DFT results

## Cu$_{4}$Y$_{3}$As$_{4}$O$_{2}$ (I4/mmm)
DFT (r2SCAN) results
V$_{zz}$(Cu): -3.63 ×10²¹ V/m²
asymmetry parameter η of the Cu EFG tensor: 0.30
Cu NQCC (absolute value): 19.3 MHz
highest nuclear quadrupole resonance frequency of copper: 9.81 MHz
V$_{zz}$(O): 0.86 ×10²¹ V/m²
asymmetry parameter η of the O EFG tensor: 0.00

## CuFe$_{3}$Sb$_{8}$ (P2/m)
DFT (r2SCAN) results
V$_{zz}$(Cu): -1.25 ×10²¹ V/m²
asymmetry parameter η of the Cu EFG tensor: 0.77
Cu NQCC (absolute value): 6.66 MHz
highest nuclear quadrupole resonance frequency of copper: 3.64 MHz

## CdIrCa$_{2}$N (P4/mmm)
DFT (r2SCAN) results
V$_{zz}$(N): -3.24 ×10²¹ V/m²
asymmetry parameter η of the N EFG tensor: 0.00
N NQCC (absolute value): 1.60 MHz
highest nuclear quadrupole resonance frequency of nitrogen: 1.20 MHz

## TlAgCdCl6 (P-31c, trigonal)
r²SCAN+rVV10 results
V$_{zz}$(Cl): -13.0 ×10²¹ V/m²
asymmetry parameter η of the Cl EFG tensor: 0.72
Cl NQCC (absolute value): 25.8 MHz
highest nuclear quadrupole resonance frequency of chlorine: 14.0 MHz

## Y3Mo2N6 (I4/mmm)
DFT (r2SCAN) results
V$_{zz}$(Mo): 17.0 ×10²¹ V/m²
asymmetry parameter η of the Mo EFG tensor: 0.00
Mo NQCC (absolute value): 9.06 MHz
highest nuclear quadrupole resonance frequency of molybdenum: 2.72 MHz

## AuNb$_{4}$SiC$_{2}$ (P-6m2)
DFT (r2SCAN) results
V$_{zz}$(Si): -5.05 ×10²¹ V/m²
asymmetry parameter η of the Si EFG tensor: 0.00
asymmetry parameter η of the C EFG tensor: 0.00

## PaMnSr$_{2}$S$_{6}$ (P2$_{1}$/c)
DFT (r2SCAN) results
V$_{zz}$(Sr): -2.53 ×10²¹ V/m²
asymmetry parameter η of the Sr EFG tensor: 0.34
Sr NQCC (absolute value): 18.6 MHz
highest nuclear quadrupole resonance frequency of strontium: 3.07 MHz
V$_{zz}$(Mn): -2.49 ×10²¹ V/m²
asymmetry parameter η of the Mn EFG tensor: 0.33

## LaScP$_{2}$O$_{8}$ (P-3m1)
DFT (r2SCAN) results
V$_{zz}$(La): -19.7 ×10²¹ V/m²
asymmetry parameter η of the La EFG tensor: 0.00
La NQCC (absolute value): 98.2 MHz
highest nuclear quadrupole resonance frequency of lanthanum: 21.0 MHz
V$_{zz}$(Sc): -3.09 ×10²¹ V/m²
asymmetry parameter η of the Sc EFG tensor: 0.00